Computed values

HSE06 + spin-orbit coupling predicts that free holes in InGa₇As₈ in #216 has a maximum S²σ/τ at 300 K for abs(S) ≥ 100 μV/K of 5.7 ×10¹⁰ W/(m K² s) and a maximum S²σ/τ at 600 K for abs(S) ≥ 100 μV/K of 25 ×10¹⁰ W/(m K² s).

a dielectric-dependent hybrid + spin-orbit coupling gives LaAl0.75In0.25O3/NaTa0.75Nb0.25O3 on SrTiO3(001) (remark: this method failed a lab check: barrier for electrons) a conduction-band offset (NaTa₀.₇₅Nb₀.₂₅O₃ minus LaAl₀.₇₅In₀.₂₅O₃) of -2.71 eV.

r²SCAN with HSE06 band edges gives Al on Si's site in Si5O(PO4)6 in R-3 (site 6c at 0 0 0.43) (remark: further charges may be stable) a PL FWHM (300 K, electron capture, initial charge 0) of 0.95 eV.

r2SCAN gives a neutral Lu vacancy in BaLu2O4 in Pnma (site 4c at 0.07 0.25 0.39, Lu-rich) a defect formation energy without geometry optimisation of 14.74 eV.

HSE06 gives the V_Ni (q = 0) defect (next to 8 Ni and 4 Pd) in Pd₄Ni₅ in #139 (27-atom simulation cell) (remark: doubtful: the cells may be in different spin or electronic states, so their differences needn't come from the stated change) a near-Fermi-level density of states (DOS, window half-width ≈ 0.4 eV) of 0.376 states/eV per atom, a degree of spin polarisation around EF of -47.64 %, a total magnetic moment per cell of 16.87 μ_B and a highest spin magnetic moment among all atomic sites of 1.273 μ_B.

r2SCAN gives LiMgPdSn-type TiFeCoAl (600 K) a median mean free path of heat-carrying phonons of 26 nm, a median speed of heat-carrying phonons of 3.6 km s⁻¹ and a median relaxation time of heat-carrying phonons of 9.1 ps.

r²SCAN+U gives KLiPu₂Cl₈ in #10 a mean Bader basin volume V_Bader of K of 20.9 Å^3, a mean Bader basin volume V_Bader of Li of 4.2 Å^3, a mean Bader basin volume V_Bader of Pu of 21.0 Å^3 and a mean Bader basin volume V_Bader of Cl of 35.6 Å^3.

HSE06 + spin-orbit coupling gives electron transport in Ca₂BiGaO₆ in #14 a (S²σ/τ)_max at T = 300 K of 2.9 ×10¹⁰ W/(m K² s), a (S²σ/τ)_max at T = 600 K of 8.2 ×10¹⁰ W/(m K² s) and a (S²σ/τ)_max at T = 900 K of 15 ×10¹⁰ W/(m K² s).

r2SCAN predicts that Sr₂Al₃Ge₄ in #64 has a plasma energy of 3.56 eV, a Fermi velocity vF (rms) of 5.67 ×10⁵ m/s, a resistivity–mean free path product (ρλ) of 24.1 ×10⁻¹⁶ Ω m², an ωp,min of 2.13 eV, a largest intraband plasma frequency of 4.48 eV and a ρλ along the most favorable axis of 16.9 ×10⁻¹⁶ Ω m².

r2SCAN predicts that LaRhCu4 in Cmmm has a lanthanum 5d density of states at the Fermi energy per eV per lanthanum atom of 0.48, a lanthanum 4f density of states at the Fermi energy per eV per lanthanum atom of 0.054, a rhodium 4d density of states at the Fermi energy per eV per rhodium atom of 0.32 and a copper 3d density of states at the Fermi energy per eV per copper atom of 0.067.

WC predicts that Nb₈Tl in #139 has a near-Fermi-level density of states (DOS, window half-width ≈ 0.2 eV) of 1.069 states/eV per atom.

r²SCAN+rVV10 predicts that SnCl₄·2H₂O in #60 has a minimum oxygen–hydrogen bond distance d_min of 0.98 angstrom, a minimum hydrogen–chlorine bond distance d_min of 2.16 angstrom, a minimum tin–oxygen bond distance d_min of 2.17 angstrom and a minimum tin–chlorine bond distance d_min of 2.35 angstrom.